Calculated properties

r2SCAN+rVV10 gives C9H16N2O6 in #9 an electron band mass of 5.10 m₀. DFT-LDA gives Y2SSe2 in #160 an electron band mass of 0.59 m₀. r2SCAN+rVV10 gives K3HoAc2Se6 in #12 an electron band mass of 0.56 m₀. r2SCAN+D3(BJ) gives C5H10F6N2O4Se2 in #14 an electron band mass of 6.19 m₀. HSE gives KNS3 in #160 an electron band mass of 0.52 m₀. DFT-LDA gives InAl2Sb3 in Imm2 (+2.25% shear strain between [010] and [100]) an electron band mass of 0.04 m₀. r2SCAN+rVV10 predicts that Mg2Al2Te5 in P-3m1 has an electron band mass of 0.35 m₀. GGA-PBEsol gives AgCuAlGaSe2Te2 in #3 (2 + 2 superlattice) an electron band mass of 0.07 m₀.